DFT results

At the MACE-MPA-0 (machine-learned potential) level, Ba3 In2 O6 (space group I4/mmm) shows a unit-cell volume (22 atoms) of 398.3 Å³ and a volume per atom of 18.11 Å³.
At the r2SCAN+U level, orthorhombic GdMn2O5 shows a unit-cell volume (32 atoms) of 358.4 Å³.
According to MACE-MPA-0+D3(BJ) (machine-learned potential), Sc2 Se1 Te2 (space group R3m) has a unit-cell volume (hexagonal axes, Z = 3) of 399.5 Å³.
According to r²SCAN, CaLu2O4 (space group Pnma) has a unit-cell volume of 367.9 Å³ and a number of formula units Z of 4.
According to PET-MAD-S 1.6+D3(BJ) (machine-learned potential), Ga1 In5 Se5 Te1 (space group Cm) has a unit-cell volume of 709.0 Å³ and a number of atoms in the cell of 24.
At the optB88-vdW level, TiHf2O6 (space group C222) shows a unit-cell volume of 412.9 Å³ and a number of atoms in the cell of 18.
According to r2SCAN+rVV10, silver tetrachloropalladate (space group P21/c) has a unit-cell volume of 301.7 Å³ and a number of atoms in the cell of 14.
According to PBEsol, sphalerite zinc(II) selenide has a unit-cell volume (8 atoms) of 179.0 Å³.
At the r²SCAN level, scandium tantalate (space group C2/c) shows a unit-cell volume (24 atoms) of 264.0 Å³.
At the r2SCAN+rVV10 level, Y2BiO5 (space group P21/c) shows a unit-cell volume (Z = 8) of 918.4 Å³.
According to LDA, Fe2CoNiB2 (space group Fmm2) has a unit-cell volume (24 atoms) of 197.6 Å³.
At the PBE level, hcp magnesium metal shows a unit-cell volume of 45.87 Å³, a number of atoms in the cell of 2 and a volume per atom of 22.94 Å³.
At the r²SCAN level, Ga6 Mg5 O14 (space group P-1) shows a unit-cell volume (Z = 2) of 497.5 Å³.
At the PBEsol level, Cs1 Ge2 La1 O6 (space group P4/mmm) shows a unit-cell volume (Z = 1) of 118.9 Å³.
At the r2SCAN+U level, Co1 Cu1 Li2 O4 (space group R-3m) shows a unit-cell volume (hexagonal axes) of 197.8 Å³, a number of formula units Z of 3 and a volume per atom of 8.240 Å³.
At the LDA level, Cu1 N1 V3 (space group Pm-3m) shows a unit-cell volume (5 atoms) of 55.72 Å³.